DFT results

V2F7 (Pbcn), gap: HSE06, wavelength: 365, period: 100, width: 30, height: 150 / r2SCAN, with independent particles / film n at 365 nm: 1.73 / film extinction coefficient at 365 nm: 0.09